* ordered CdSe<sub>0.75</sub>S<sub>0.25</sub> [P-43m, no. 215]: r²SCAN+rVV10 cell volume V (8 atoms) 220.2 Å³
* molybdenum: rev-vdW-DF2 cell volume V 31.10 Å³, number of atoms in the cell 2
* CaTa2O6 [P-31m]: PBEsol unit cell volume 119.1 Å³, number of formula units Z 1
* cadmium zirconium tungsten oxide (CdZrWO<sub>6</sub>) [P4<sub>2</sub>nm, no. 102]: r2SCAN volume of the conventional unit cell (Z = 2) 227.7 Å³, volume per atom 12.65 Å³
* NbZrCN [R3m]: SevenNet-0 (machine-learned potential) volume of the conventional unit cell (hexagonal axes, Z = 3) 143.3 Å³, volume per atom 11.94 Å³
* BaCuAs [P63/mmc]: r2SCAN unit cell volume (6 atoms) 150.7 Å³, volume per atom 25.11 Å³
* BaBiCaO<sub>6</sub>Ta [Cm, no. 8]: HSE06 volume of the unit cell 297.1 Å³, number of atoms in the cell 20, volume per atom 14.85 Å³
* C<sub>2</sub>CdS<sub>6</sub>Zn [R-3, no. 148]: PBE unit cell volume (hexagonal axes) 576.2 Å³, number of formula units Z 3, volume per atom 19.21 Å³